DFT results

crystal & symmetry & system & theory & remark & result \\
\hline
PtTaSSe$_{3}$ & P3m1, no. 156 & As-on-Se substitution (As$_{\mathrm{Se}}$) (site 3 of 3), 1/12 substitution & r2SCAN+D3(BJ) & - & N(E) within ~0.4 eV of E$_{F}$ 0.469 states/eV per atom \\
AmRa$_{2}$S$_{6}$ & P4$_{2}$/nmc, no. 137 & - & r2SCAN+rVV10 shifted to the HSE06 gap & - & ordinary refractive index at 589 nm 1.43; refractive index along the c axis at 589 nm 2.28 \\
Al$_{2}$Ag$_{2}$TeSe$_{3}$ & C2, no. 5 & - & r2SCAN+rVV10 and r2SCAN & - & C44 22.1 GPa; C55 14.1 GPa; C66 21.7 GPa; C15 -7.5 GPa; C25 1.0 GPa; C35 3.1 GPa \\
C10H11NO3S & P-1 & - & r2SCAN+rVV10 & - & abs(C$_{Q}$) for S 5.24 MHz; highest ν$_{NQR}$(S) 2.63 MHz \\
chalcopyrite GaAgTe$_{2}$ & - & - & r2SCAN+rVV10 & - & average Ag Bader charge 0.14 e; average Ga Bader charge 0.71 e; average Te Bader charge -0.43 e \\
In$_{2}$BaTe$_{4}$ & Cccm, no. 66 & - & WC & doubtful: it includes the strain energy of another functional's geometry & ΔE$_{f}$ -0.77 eV atom⁻¹ \\
Ta$_{4}$AgS$_{8}$ & P6$_{3}$/mmc, no. 194 & - & r2SCAN meta-GGA & - & imaginary dielectric function ε$_{2}$ (interband only) at 0.5 eV 22; imaginary dielectric function ε$_{2}$ (interband only) at 0.75 eV 9.7; imaginary dielectric function ε$_{2}$ (interband only) at 1 eV 6.5; imaginary dielectric function ε$_{2}$ (interband only) at 1.25 eV 2.5; imaginary dielectric function ε$_{2}$ (interband only) at 1.5 eV 1.7; imaginary dielectric function ε$_{2}$ (interband only) at 2 eV 2.0 \\
Pb$_{3}$Na$_{2}$Br$_{8}$ & C2/m, no. 12 & - & r2SCAN+rVV10 & - & Pugh ratio (K/G) 3.24; v$_{l}$ 2.32 km s⁻¹; transverse acoustic velocity 1.09 km s⁻¹; mean sound velocity v$_{m}$ 1.22 km s⁻¹; Debye temperature 113 K; κ$_{min}$ 0.24 W/(m K) \\
CdCu$_{2}$Cl$_{4}$ & I-42m, no. 121 & temperature: 900, bands: hse06, carriers: electrons, doping: 19 & strained cells' levels (r2SCAN, without spin-orbit coupling) & - & CBM deformation potential E$_{def}$ 1.6 eV \\
FeCo3Al4 & P4/mmm & - & r2SCAN meta-GGA & - & largest sphere-integrated spin magnetisation 2.07 μB \\
WYO$_{4}$ & Cmmm, no. 65 & (001)-plane biaxial strain: -1% & PET-OMAD-S (machine-learned potential) & - & frequency of the lowest Γ-point optical mode (negative values denote imaginary frequencies) 46.14 1/cm \\
hexagonal delafossite ScCuO$_{2}$ & - & H in an interstitial position (H$_{\mathrm{i}}$), under the most favorable growth conditions for the defect & r2SCAN with HSE06 band edges & - & defect formation energy at the valence band maximum (q = +1) 0.43 eV; defect formation energy at the valence band maximum (q = 0) 1.67 eV; defect formation energy at the valence band maximum (q = -1) 3.75 eV \\
non-crystalline SiO$_{0.8}$N$_{0.8}$ & - & - & r2SCAN+rVV10 & a learned potential made the glass & average Born dynamical charge of nitrogen -2.18 e; average Born dynamical charge of oxygen -1.85 e; average Born dynamical charge of silicon 3.23 e \\
UBa$_{2}$Na$_{3}$S$_{6}$ & C2/m, no. 12 & - & r2SCAN+rVV10 & - & ΔE$_{f}$ -1.84 eV atom⁻¹ \\
UYO$_{4}$ & P4/mmm, no. 123 & (001) plane strained biaxially by +2.4%, remaining dimensions unchanged & PBEsol+U+SOC & - & total magnetic moment per atom 0.12 Bohr magnetons per atom \\
ULa$_{2}$Sr$_{3}$N$_{6}$ & C2/m, no. 12 & - & r2SCAN + spin-orbit coupling & - & r2SCAN gap with SOC 1.24 eV \\
IrSrO$_{4}$ & Cmc2$_{1}$, no. 36 & - & r2SCAN shifted to the HSE06 gap & - & refractive index extrapolated to infinite wavelength 2.93; electronic contribution to the dielectric constant 8.60; refractive index n (λ = 589 nm) 3.91; birefringence in the long-wavelength limit 0.528; Δn(589 nm) 1.627; direct optical absorption onset E$_{onset}$ at 1 μm⁻¹ 1.75 eV \\
In$_{8}$Mg$_{4}$Sr & I4/mmm, no. 139 & - & r2SCAN meta-GGA & - & imaginary dielectric function ε$_{2}$ (interband only) at 0.5 eV 141; imaginary dielectric function ε$_{2}$ (interband only) at 0.75 eV 78; imaginary dielectric function ε$_{2}$ (interband only) at 1 eV 48; imaginary dielectric function ε$_{2}$ (interband only) at 1.25 eV 38; imaginary dielectric function ε$_{2}$ (interband only) at 1.5 eV 31; imaginary dielectric function ε$_{2}$ (interband only) at 2 eV 26 \\
GaPdLa & Pnma, no. 62 & - & r2SCAN meta-GGA & - & temperature coefficient of resistance (TCR) at room temperature 0.34 % per K; resistivity ρ at T = 77 K 17 μΩ-cm; resistivity of a 8 nm nanowire along the most favorable of the three axes at room temperature 90 μΩ-cm; current-weighted electron mean free path at room temperature 4.5 nm; Drude momentum relaxation time at room temperature 8.4 fs; κ$_{e}$ (Wiedemann–Franz, 300 K) 9.2 W/(m K) \\
AgAlGeS4 & I-4 & holes & HSE06 + spin-orbit coupling & - & 300 K Seebeck coefficient when doped to 1e+18 carriers per cubic centimeter 663 μV K⁻¹; 300 K Seebeck coefficient when doped to 1e+19 carriers per cubic centimeter 465 μV K⁻¹; 300 K Seebeck coefficient when doped to 1e+20 carriers per cubic centimeter 274 μV K⁻¹; 300 K Seebeck coefficient when doped to 1e+21 carriers per cubic centimeter 116 μV K⁻¹ \\
BaK$_{3}$Cs$_{4}$Cl$_{8}$ & R-3m, no. 166 & - & r2SCAN+rVV10 & - & optical reflectivity R at 450 nm 4 %; optical reflectivity R at 550 nm 3 %; optical reflectivity R at 633 nm 2 %; optical reflectivity R at 650 nm 2 % \\
BiInO3 & R3c & - & HSE06 hybrid DFT & - & calculated band gap 4.22 eV \\
UCuBa$_{2}$O$_{6}$ & I4/mmm, no. 139 & - & r2SCAN+U & - & AFM–PM transition temperature T$_{N}$ 3.8 K; MFA critical temperature T$_{c}$ 6.8 K; Θ$_{CW}$ 2.7 K; spin-wave bandwidth 6.0 meV; maximum spin wave speed c$_{max}$ 1.6 km s⁻¹ \\
B3 MgS & - & - & HSE06 hybrid DFT & - & calculated band gap 4.53 eV \\
P-3m1 PtSe2(0001) on Cmc21 Ag2GeS3(010) & - & - & r2SCAN+rVV10 & this method failed a lab check: work of separation & work of separation per unit area 0.42 J m⁻² \\
AuBaGe & P6$_{3}$/mmc, no. 194 & - & PET-MAD-S 1.6 (machine-learned potential) & - & volume 28.0 Å^3/atom \\
Pd$_{6}$CrMo & P4/mmm, no. 123 & - & r2SCAN meta-GGA & - & Mo 4d partial density of states at the Fermi level per eV per Mo atom 0.90; Cr 3d partial density of states at the Fermi level per eV per Cr atom 0.75; Pd 4d partial density of states at the Fermi level per eV per Pd atom 0.19 \\
Au$_{4}$ScLa & P4/mmm, no. 123 & - & r2SCAN meta-GGA & metallic, and in good metals electrons carry most of the heat & Pugh ratio (K/G) 3.10; v$_{l}$ 3.38 km s⁻¹; transverse acoustic velocity 1.61 km s⁻¹; mean sound velocity v$_{m}$ 1.81 km s⁻¹; Debye temperature 195 K; κ$_{min}$ 0.48 W/(m K) \\
Au$_{2}$CaGeSe$_{2}$S$_{2}$ & C2, no. 5 & - & r2SCAN+rVV10 & without LO-TO splitting & highest phonon wavenumber at q = 0 (without LO–TO splitting) 360 1/cm \\
TaPaTl$_{2}$O$_{6}$ & Fm-3m, no. 225 & - & r2SCAN meta-GGA & - & energy above the ground-state hull 29 meV per atom; cohesive energy E$_{c}$ 6.24 eV atom⁻¹; ρ 10.21 g/cc; formation enthalpy with spin-orbit coupling -2.658 eV atom⁻¹ \\
Ba4Au2AsP & P2/m & - & r2SCAN + spin-orbit coupling & The undoped crystal's own electrons and holes change the coefficient by 10 μV/K or more up to 10¹⁹ per cm³ at 600 K and up to 10²⁰ at 900 K, and the second set's often at heavier doping and lower temperature too. Those values, of which some even have their sign reversed, hang on the gap, and on giving electrons and holes the same relaxation time. r2SCAN usually makes a gap too narrow. HSE06 gives these bands a gap of 0.93 eV & Seebeck coefficient α at 600 K without doping -559 μV K⁻¹; Seebeck coefficient α at 900 K without doping -397 μV K⁻¹ \\
Au$_{4}$Ag & C2/m, no. 12 & - & r2SCAN meta-GGA & metallic, and in good metals electrons carry most of the heat & Pugh ratio (K/G) 5.93; v$_{l}$ 3.20 km s⁻¹; transverse acoustic velocity 1.19 km s⁻¹; mean sound velocity v$_{m}$ 1.35 km s⁻¹; Debye temperature 155 K; κ$_{min}$ 0.46 W/(m K) \\